[r2SCAN meta-GGA] Ti4Ta2C3S3 [C2/c]: theoretical band gap Eg = 0.00 eV
[r2SCAN meta-GGA] Ag3Mg3Sn [P63/m, #176]: DOS at the Fermi level = 0.29 per eV per atom
[r2SCAN meta-GGA] Al2Ga2LaMg [P-3m1, #164]: width of the energy range where the principal components of Re ε differ in sign = 0.00 eV, mean interband ε″ (800–2500 nm) = 55
[r2SCAN meta-GGA] sillimanite-type FLiO4SZn: Fröhlich polaron constant α of conduction electrons = 3.04, e⁻ polaron binding energy = 191 meV, m*_pol (electron) = 1.0 m₀, hole polaron coupling constant (Froehlich alpha) = 6.09, effective LO phonon energy ħω_LO = 60 meV
[r2SCAN+U] BiFeO6Sb [P312, #149]: Bi phonon band center = 106 cm⁻¹, Fe phonon band center = 256 cm⁻¹, Sb phonon band center = 223 cm⁻¹, O phonon band center = 402 cm⁻¹
[HSE06 hybrid DFT] CrSe6Ti3 [R-3, #148]: theoretical band gap Eg = 0.17 eV
[r2SCAN+SOC] HgMgS2 [R3m, #160] (remark: The undoped crystal's own electrons and holes change the coefficient by 10 μV/K or more up to 10¹⁸ per cm³ at 900 K, and the second set's often at heavier doping and lower temperature too. Those values hang on the gap, and on giving electrons and holes the same relaxation time. r2SCAN usually makes a gap too narrow. HSE06 gives these bands a gap of 1.68 eV): S_undoped(600 K) with DOS scattering = -903 μV K⁻¹, S_undoped(900 K) with DOS scattering = -594 μV K⁻¹
[PET-OMat-S (machine-learned potential)] AlCoRu [Cmcm, #63]: atomic volume = 13.0 A^3/atom